compound; symmetry; case; functional; remark; result
indium gallium zinc oxide; No. 10; defect pair of a missing Zn atom and a Ga antisite on the Zn site, alloy with ordered site occupancy; PBE0; -; pair binding energy for Ga(Zn)^{1+} + v(Zn)^{2-} ⇌ (Ga(Zn)-v(Zn))^{1-} (energy cost of separating the pair) 0.89 eV
alpha-aluminium oxide; -; defect pair of a Zn substitutional on Al and a La substitutional on Al; DFT-HSE06; "La_Al–Zn_Al(+3) may not be converged; the host may rearrange around La_Al–Zn_Al(+3)"; pair binding energy for Fermi energy at the valence band edge (energy cost of separating the pair) 0.17 eV
cubic Sc2O3; Ia-3; Zr on Sc's site next to Zr on Sc's site; DFT-r2SCAN; -; "pair binding energy for Zr(Sc)^{1+} + Zr(Sc)^{1+} ⇌ (Zr(Sc)-Zr(Sc))^{2+} (energy cost of separating the pair) -0.26 eV; pair binding energy for Zr(Sc)^{1-} + Zr(Sc)^{1+} ⇌ (Zr(Sc)-Zr(Sc))^{0} (energy cost of separating the pair) 0.64 eV; pair binding energy for Zr(Sc)^{1-} + Zr(Sc)^{0} ⇌ (Zr(Sc)-Zr(Sc))^{1-} (energy cost of separating the pair) 0.41 eV; pair binding energy for Zr(Sc)^{1-} + Zr(Sc)^{1-} ⇌ (Zr(Sc)-Zr(Sc))^{2-} (energy cost of separating the pair) 0.06 eV"
CaF2; Fm-3m; vacancy of Ca next to a vacancy of Ca; DFT-HSE06; "the host may rearrange around v_Ca–v_Ca(0); the host may rearrange around v_Ca(0)"; pair binding energy for v(Ca)^{0} + v(Ca)^{0} ⇌ (v(Ca)-v(Ca))^{0} (energy cost of separating the pair) 1.31 eV
cuprite dicopper oxide; -; defect pair of an interstitial H atom and a Mg substitutional on Cu; DFT-HSE06; "the host may rearrange around Mg_Cu–H_i(0); the host may rearrange around H_i(-1)"; pair binding energy for Mg(Cu)^{1+} + H(i)^{1-} ⇌ (Mg(Cu)-H(i))^{0} (energy cost of separating the pair) 2.02 eV
elemental silicon; -; defect pair of substitutional N and substitutional As; DFT-HSE06; -; "pair binding energy for Fermi energy at the valence band edge (energy cost of separating the pair) 0.17 eV; pair binding energy for Fermi energy at mid-gap (energy cost of separating the pair) 1.21 eV; pair binding energy for Fermi energy at the conduction band edge (energy cost of separating the pair) 1.56 eV; pair binding energy for neutral pair from neutral constituents (energy cost of separating the pair) 1.78 eV"
hexagonal lanthanum(III) oxide; No. 164; defect pair of a Sr substitutional on La and a N substitutional on O; DFT-HSE06; N_O(+4) may not be converged; pair binding energy for N(O)^{4+} + Sr(La)^{1-} ⇌ (N(O)-Sr(La))^{3+} (energy cost of separating the pair) 0.84 eV
rhombohedral lanthanum aluminum oxide; -; defect pair of a Si substitutional on Al and a F substitutional on O; DFT-HSE06; -; pair binding energy for F(O)^{1+} + Si(Al)^{1+} ⇌ (F(O)-Si(Al))^{2+} (energy cost of separating the pair) -0.25 eV
disilicon dinitride oxide; No. 36; defect pair of an interstitial H atom and a C substitutional on N; DFT-HSE06; C_N–H_i(-2) is lower with its parts further apart; pair binding energy for Fermi energy at the conduction band edge (energy cost of separating the pair) -0.61 eV
HfZrO4; Pc; N on O's site next to a vacancy of O, an ordered alloy; DFT-HSE06; a level of N_O–v_O may be missing; "pair binding energy for N(O)^{1+} + v(O)^{2+} ⇌ (N(O)-v(O))^{3+} (energy cost of separating the pair) 0.69 eV; pair binding energy for N(O)^{1-} + v(O)^{2+} ⇌ (N(O)-v(O))^{1+} (energy cost of separating the pair) 0.67 eV; pair binding energy for N(O)^{1-} + v(O)^{1+} ⇌ (N(O)-v(O))^{0} (energy cost of separating the pair) 0.39 eV; pair binding energy for N(O)^{1-} + v(O)^{0} ⇌ (N(O)-v(O))^{1-} (energy cost of separating the pair) 0.16 eV; pair binding energy for N(O)^{1-} + v(O)^{1-} ⇌ (N(O)-v(O))^{2-} (energy cost of separating the pair) -0.05 eV; pair binding energy for N(O)^{1-} + v(O)^{2-} ⇌ (N(O)-v(O))^{3-} (energy cost of separating the pair) -0.10 eV"
zinc telluride; -; defect pair of a Cl substitutional on Te and a Cl substitutional on Te; DFT-HSE06; "the host may rearrange around Cl_Te–Cl_Te(0); the host may rearrange around Cl_Te(-1)"; pair binding energy for Cl(Te)^{1-} + Cl(Te)^{1+} ⇌ (Cl(Te)-Cl(Te))^{0} (energy cost of separating the pair) 0.84 eV
zinc(II) oxide; -; defect pair of a Sn substitutional on Zn and a Mg substitutional on Zn; DFT-HSE06; -; "pair binding energy for Mg(Zn)^{0} + Sn(Zn)^{2+} ⇌ (Mg(Zn)-Sn(Zn))^{2+} (energy cost of separating the pair) -0.01 eV; pair binding energy for Mg(Zn)^{0} + Sn(Zn)^{1+} ⇌ (Mg(Zn)-Sn(Zn))^{1+} (energy cost of separating the pair) -0.02 eV"
gallium(III) nitride; -; defect pair of a Cd substitutional on Ga and an As substitutional on N; DFT-HSE06; "As_N–Cd_Ga(+3) can rearrange into a lower defect; As_N–Cd_Ga can rearrange into a lower defect"; pair binding energy for As(N)^{1+} + Cd(Ga)^{1+} + h⁺ ⇌ (As(N)-Cd(Ga))^{3+} (energy cost of separating the pair) 1.76 eV
aluminium nitride; -; defect pair of a Ti substitutional on Al and a Ge substitutional on Al; PBE0; -; "pair binding energy for Ge(Al)^{1+} + Ti(Al)^{1+} ⇌ (Ge(Al)-Ti(Al))^{2+} (energy cost of separating the pair) -0.57 eV; pair binding energy for Ge(Al)^{1+} + Ti(Al)^{0} ⇌ (Ge(Al)-Ti(Al))^{1+} (energy cost of separating the pair) 0.09 eV; pair binding energy for Ge(Al)^{1-} + Ti(Al)^{0} ⇌ (Ge(Al)-Ti(Al))^{1-} (energy cost of separating the pair) 0.78 eV; pair binding energy for Ge(Al)^{1-} + Ti(Al)^{1-} ⇌ (Ge(Al)-Ti(Al))^{2-} (energy cost of separating the pair) 0.22 eV"
zinc blende GeSi; No. 216; defect pair of a missing Ge atom and a P substitutional on Ge, alloy with ordered site occupancy; DFT-HSE06; "P_Ge–v_Ge(+1) can rearrange into a lower defect; P_Ge–v_Ge can rearrange into a lower defect; v_Ge(0) can rearrange into a lower defect"; pair binding energy for Fermi energy at the valence band edge (energy cost of separating the pair) 0.14 eV
hafnium orthosilicate; No. 141; oxygen–hafnium divacancy; PBE0; -; pair binding energy for v(Hf)^{2-} + v(O)^{2+} ⇌ (v(Hf)-v(O))^{0} (energy cost of separating the pair) 2.95 eV
monoclinic HfO2; P21/c; Sr on Hf's site next to interstitial F; DFT-HSE06; "Sr_Hf–F_i(0) can rearrange into a lower defect; the host may rearrange around Sr_Hf–F_i(0); Sr_Hf–F_i can rearrange into a lower defect; the host may rearrange around Sr_Hf(0); the host may rearrange around F_i(0); F_i can rearrange into a lower defect"; pair binding energy for neutral pair from neutral constituents (energy cost of separating the pair) 1.80 eV
4H-carborundum; -; defect pair of a Ti substitutional on Si and a Mg substitutional on Si; DFT-r2SCAN; -; "pair binding energy for Mg(Si)^{1+} + Ti(Si)^{0} ⇌ (Mg(Si)-Ti(Si))^{1+} (energy cost of separating the pair) -0.07 eV; pair binding energy for Mg(Si)^{0} + Ti(Si)^{0} ⇌ (Mg(Si)-Ti(Si))^{0} (energy cost of separating the pair) 0.08 eV; pair binding energy for Mg(Si)^{1-} + Ti(Si)^{0} ⇌ (Mg(Si)-Ti(Si))^{1-} (energy cost of separating the pair) 0.13 eV; pair binding energy for Mg(Si)^{2-} + Ti(Si)^{0} ⇌ (Mg(Si)-Ti(Si))^{2-} (energy cost of separating the pair) 0.19 eV"
c-indium sesquioxide; -; defect pair of a Zn substitutional on In and a N substitutional on O; DFT-HSE06; "N_O(+5) may not be converged; the host may rearrange around Zn_In(+1)"; pair binding energy for Fermi level at the host's own trapped hole's level (energy cost of separating the pair) 2.16 eV
monoclinic zirconium oxide; No. 14; defect pair of an interstitial H atom and a La substitutional on Zr; DFT-HSE06; -; "pair binding energy for Fermi energy at mid-gap (energy cost of separating the pair) 0.40 eV; pair binding energy for Fermi energy at the conduction band edge (energy cost of separating the pair) 0.12 eV; pair binding energy for neutral pair from neutral constituents (energy cost of separating the pair) 4.67 eV"
β-Ga2O3; C2/m; Be on Ga's site next to Zn on Ga's site; PBE0; -; "pair binding energy for Be(Ga)^{0} + Zn(Ga)^{0} ⇌ (Be(Ga)-Zn(Ga))^{0} (energy cost of separating the pair) 0.73 eV; pair binding energy for Be(Ga)^{0} + Zn(Ga)^{1-} ⇌ (Be(Ga)-Zn(Ga))^{1-} (energy cost of separating the pair) 0.30 eV; pair binding energy for Be(Ga)^{1-} + Zn(Ga)^{1-} ⇌ (Be(Ga)-Zn(Ga))^{2-} (energy cost of separating the pair) -0.33 eV"
anatase (titania); -; defect pair of a Mg substitutional on Ti and a F substitutional on O; DFT-r2SCAN; -; pair binding energy for F(O)^{1+} + Mg(Ti)^{2-} ⇌ (F(O)-Mg(Ti))^{1-} (energy cost of separating the pair) 0.48 eV
gallium(III) arsenide; -; defect pair of a missing Ga atom and a S substitutional on As; DFT-r2SCAN; v_Ga can rearrange into a lower defect; "pair binding energy for S(As)^{1+} + v(Ga)^{1-} ⇌ (S(As)-v(Ga))^{0} (energy cost of separating the pair) 0.94 eV; pair binding energy for S(As)^{1+} + v(Ga)^{2-} ⇌ (S(As)-v(Ga))^{1-} (energy cost of separating the pair) 1.19 eV; pair binding energy for S(As)^{1+} + v(Ga)^{3-} ⇌ (S(As)-v(Ga))^{2-} (energy cost of separating the pair) 1.39 eV"
β-Si3N4; P63/m; Mg on Si's site next to interstitial O; PBE0; "the host may rearrange around Mg_Si–O_i(-4); Mg_Si–O_i(-4) may not be converged; Mg_Si–O_i can rearrange into a lower defect; the host may rearrange around O_i(-2)"; pair binding energy for Mg(Si)^{2-} + O(i)^{2-} ⇌ (Mg(Si)-O(i))^{4-} (energy cost of separating the pair) -1.33 eV